First-principles data

Calculations on CaPd2SiAs (I4mm, no. 107) with DFT (r2SCAN) yield a 450 nm reflectance of 41 %, a 550 nm reflectance of 44 %, a 633 nm reflectance of 52 % and a 650 nm reflectance of 52 %.
With r2SCAN shifted to the HSE06 gap, we obtain for PdGaRhO6 (P4_2nm, no. 102) a refractive index at 589 nm (E ⊥ c) of 2.89 and a refractive index at 589 nm for light polarized along c of 3.09.
With r2SCAN+rVV10 shifted to the HSE06 gap, we obtain for NaAg2AuCl8 (P2/m, no. 10) a RI at 589 nm (along b) of 1.70, a refractive index approximately perpendicular to (001) at a wavelength of 589 nm of 2.09 and an index of refraction at 589 nm along a principal axis tilted 8° from a of 2.38.
Calculations on Cu(110) (Fm-3m) with a Pt2Si(101) (I4/mmm) overlayer with r2SCAN+rVV10 yield a separation work of 3.41 J m⁻², a minimum distance across the interface d_min of 2.44 angstrom and a work function difference (Pt2Si minus Cu) of 0.390 eV.
With DFT (r2SCAN), we obtain for PrB2C2 (P4/mbm, no. 127) a phonon energy at which the cumulative resistivity at 77 K reaches 50% of its total of 16 meV.
Calculations on a platinum dopant on a silicon site (PtSi) in a-Si33.33O66.67 (at.%) (mean over sites) with hybrid DFT (HSE06) (remark: this method failed its lab check; a learned potential made the glass; HSE06 spreads holes too much in silica) yield a (0/+1) charge transition level above the VBM of 1.14 eV, a (0/+1) charge transition level below the CBM of 6.36 eV, a (−1/0) charge transition level above the VBM of 3.50 eV, a (−1/0) charge transition level below the CBM of 3.99 eV, a (−2/−1) charge transition level above the VBM of 5.22 eV and a (−2/−1) charge transition level below the CBM of 2.28 eV.
Calculations on Ca2PdCuAl4 (Amm2, no. 38) with DFT (r2SCAN) (remark: metallic, and in good metals electrons carry most of the heat) yield an electronic thermal conductivity from the Wiedemann–Franz law at room temperature of 41 W/m·K, a B/G of 1.39, a longitudinal elastic wave velocity (vl) of 5.58 km s⁻¹, a transverse sound velocity of 3.38 km s⁻¹, a mean sound speed of 3.74 km s⁻¹, a Debye temperature θD of 413 K and a glass limit of κ_lat of 0.95 W/m·K.
With r2SCAN+rVV10, we obtain for Pm-3m YPt3(111) on P-3m1 SnS2(0001) a minimum distance across the interface d_min of 2.33 angstrom and a potential step due to the interface dipole of -1.10 eV.
Calculations on C9H15N9OZn (Cc, no. 9) with r2SCAN+rVV10 yield an O NQCC (absolute value) of 7.87 MHz and a highest nuclear quadrupole resonance frequency of oxygen of 2.22 MHz.
With r2SCAN+rVV10, we obtain for bismuth(III) iodide (P-31m, no. 162) (remark: without LO-TO splitting) a highest Γ-point phonon frequency of 139 cm^-1.
Calculations on Mo2GaC MAX phase (P63/mmc) (+2% biaxial strain in the (0001) plane, other dimensions held) with DFT (r2SCAN) yield a wavenumber of the lowest-lying optical phonon at the Brillouin zone centre (negative if imaginary) of 75.77 cm^-1.
With DFT (r2SCAN), we obtain for FeNi8 (I4/mmm) a formation energy of -0.06 eV/atom.